Simulation summary

Q: What does r²SCAN give for Sb on Zr's site in amorphous ZrO2 (mean over sites, Fermi level at the valence band's top, against rhombohedral Sb and ω-Zr) (remark: the same calculation in HSE06 failed its lab check; a learned potential made the glass)?
A: The formation energy of the +1 charge state is 4.92 eV, the formation energy of the 0 charge state is 7.88 eV and the formation energy of the -1 charge state is 9.74 eV.

Q: What does r2SCAN+rVV10 give for Si0.69Zn0.31O1.69 glass (remark: a learned potential made the glass)?
A: The gravimetric density is 2.935 g cm⁻³, the E-modulus is 61.012 GPa, the mean cation coordination number is 3.942, the average bond length is 1.725 angstrom and the E_form is -2.617 eV per atom.

Task: estimate the r²SCAN result for YbPo (space group Fm-3m).
Answer: magnetic moment 0.00 μB/atom

Task: estimate the r2SCAN+rVV10 result for NaYGe2Br8 (space group P-1).
Answer: enthalpy of formation -1.26 eV per atom

Task: estimate the r2SCAN with HSE06 band edges result for Si on Ga's site in Y3GaS6 (space group Cmc21) (in the growth that favours it most).
Answer: ΔE_f(q = +1) with the Fermi energy at the VBM -1.60 eV and ΔE_f(q = -1) with the Fermi energy at the VBM 3.82 eV

Task: estimate the r2SCAN+rVV10 result for BiSn4 (space group P21/c).
Answer: enthalpy of formation 0.13 eV per atom

Task: estimate the constrained RPA (on r2SCAN's bands without spin) result for TaRuO4 (space group I41md) (bands: r2scan).
Answer: cRPA Hubbard U for the frontier d bands 2.3 eV, constrained-RPA Hund's rule coupling in the frontier d manifold 0.29 eV, U/W (cRPA, frontier d bands) 1.09 and interionic electron-transfer cost normalised to the hopping-induced spread of the orbitals 0.85

Q: What does r2SCAN+rVV10 with HSE06 band edges give for interstitial H in SbSiTe3 (space group R-3) (remark: further charges may be stable)?
A: The (-1/+1) defect level above the top of the valence band is 0.10 eV and the (-1/+1) defect level below the bottom of the conduction band is 0.82 eV.

Task: estimate the r2SCAN+rVV10 result for the trigonal TiS2(0001)/cubic CsH(111) interface.
Answer: work of separation (WoS) 0.44 J m-2, shortest distance across the interface 3.46 angstrom and dipole-induced potential shift at the interface 3.86 eV

Q: What does r2SCAN+rVV10 give for C8H7BaNO5 (space group P-1)?
A: The C45 is -2.5 GPa, the C46 is 8.8 GPa and the C56 is -2.3 GPa.

Q: What does HSE06 + SOC give for ordered Bi2Te1.5Se1.5 (space group Cm)?
A: The m_e* (lightest direction) is 0.14 m_e, the maximum electron effective mass m*_e,max over all directions is 1.4 m_e, the density-of-states mass of conduction electrons is 0.33 m_e, the effective density of states for electrons at T = 300 K is 4.7e+18 per cm³, the hole eff. mass is 0.32 m_e and the effective mass of holes m_h along the lowest-mass direction is 0.23 m_e.

Q: What does MACE-MPA-0+D3(BJ) (machine-learned potential) give for Sc2GeS4 (space group R-3m)?
A: The enthalpy of formation is -0.80 eV per atom.

Q: What does r²SCAN give for Cu2Pd4MnTe (space group R-3m)?
A: The Mn-site μ_spin magnitude (incl. SOC) is 4.19 Bohr magnetons.

Task: estimate the r2SCAN+rVV10 result for silicon lanthanum oxynitride glass (Si0.94La0.06O0.438N1.021) (remark: a learned potential made the glass).
Answer: gravimetric density 3.127 g cm⁻³, E-modulus 176.770 GPa, mean cation coordination number 4.181, average bond length 1.810 angstrom and E_form -1.610 eV per atom

Q: What does r²SCAN give for Mg4Zr12C3N13 (space group R-3m)?
A: The magnetic moment is 0.00 μB/atom.

Task: estimate the r²SCAN result for In4La (space group Imma).
Answer: ε_2 at 0.5 eV excluding the intraband (Drude) term 125, ε_2 at 0.75 eV excluding the intraband (Drude) term 83, ε_2 at 1 eV excluding the intraband (Drude) term 69, ε_2 at 1.25 eV excluding the intraband (Drude) term 52, ε_2 at 1.5 eV excluding the intraband (Drude) term 39 and ε_2 at 2 eV excluding the intraband (Drude) term 23

Q: What does r2SCAN+D3(BJ) give for As4Te2S (space group R-3m)?
A: The cell volume per atom is 24.5 Å^3/atom.

Q: What does r2SCAN+U+rVV10 give for FeSCl7 (space group P21/c)?
A: The effective mass of electrons is 14.00 m_e.

Task: estimate the HSE result for Se on Zn's site in Zn2SnSe4 (space group I-4) (site 2c at 0 0.5 0.25).
Answer: (-2/-1) defect level above the top of the valence band 1.61 eV and (-2/-1) defect level below the bottom of the conduction band 0.16 eV

Q: What does r²SCAN give for AuY4Ge8 (space group Pmm2)?
A: The Au–Ge nearest-neighbor distance is 2.50 angstrom, the Ge–Ge nearest-neighbor distance is 2.50 angstrom and the Y–Ge nearest-neighbor distance is 2.95 angstrom.

Q: What does HSE give for Ba2NiCuAs2 (space group P-6m2)?
A: The enthalpy of formation is -0.85 eV per atom.

Task: estimate the r²SCAN result for Sn4AgPd15 (space group P4/mmm).
Answer: cell volume per atom 15.9 Å^3/atom

Q: What does r2SCAN+U give for Co2Bi11O20 (space group P1)?
A: The linear pressure coefficient of E_g is -119 meV/GPa, the theoretical change in band gap per unit volumetric strain is 5.43 eV, the theoretical dE_g^dir/d ln V is 5.43 eV, the logarithmic volume derivative of the magnetic moment is 0.00 and the bulk modulus −V(∂P/∂V) is 45.5 GPa.

Task: estimate the GGA-PBEsol result for an Y-on-Ir substitution in rutile iridium oxide (sublattice concentration 1/8).
Answer: energy of substitution -5.44 eV

Q: What does r2SCAN+rVV10 give for InSiTe3 (space group C2/m)?
A: The Si–Si nearest-neighbor distance is 2.31 angstrom, the Si–Te nearest-neighbor distance is 2.51 angstrom and the In–Te nearest-neighbor distance is 3.00 angstrom.

Task: estimate the r²SCAN result for Ta4CaS8 (space group P63/mmc).
Answer: ε_2 at 0.5 eV excluding the intraband (Drude) term 14, ε_2 at 0.75 eV excluding the intraband (Drude) term 2.9, ε_2 at 1 eV excluding the intraband (Drude) term 0.33, ε_2 at 1.25 eV excluding the intraband (Drude) term 0.06, ε_2 at 1.5 eV excluding the intraband (Drude) term 0.01 and ε_2 at 2 eV excluding the intraband (Drude) term 1.7

Task: estimate the r2SCAN+rVV10 result for C14H12BBrF4O2 (space group P-1).
Answer: m_e* (5° from [10−1]) 9.6 m_e and m_e* (9° from [101]) 37 m_e

Task: estimate the r²SCAN result for Al5NiCa (space group P4/mmm).
Answer: maximum ρλ over the transport axes 25.7 ×10⁻¹⁶ Ω m²

Q: What does r2SCAN+rVV10 give for Ti2NiSi2 (space group P4/mbm)?
A: The enthalpy of formation is -0.78 eV per atom.

Task: estimate the r2SCAN+U result for Y2NiCoO6 (space group P21/c) (at 300 K).
Answer: κ_L 7.5 W/(m K), lattice thermal conductivity without isotope scattering 7.5 W/(m K), lattice thermal conductivity at a grain size of 100 nm 5.1 W/(m K), lattice component of thermal diffusivity 2.5 mm²/s, C_V per unit volume 3.03 MJ/(m³ K) and heat-capacity-weighted mean anharmonic linewidth relative to frequency (%) 1.6

Q: What does GGA-PBEsol give for ZnNi2Ga (space group P4/mmm)?
A: The wavenumber of the lowest-lying optical phonon at the Brillouin zone centre (negative if imaginary) is 165.9 cm-1.

Task: estimate the r²SCAN result for Co2Fe4GeSi (space group P-4m2).
Answer: mean Bader basin volume V_Bader of Fe 10.5 Å³, mean Bader basin volume V_Bader of Co 11.1 Å³, mean Bader basin volume V_Bader of Ge 13.2 Å³ and mean Bader basin volume V_Bader of Si 11.9 Å³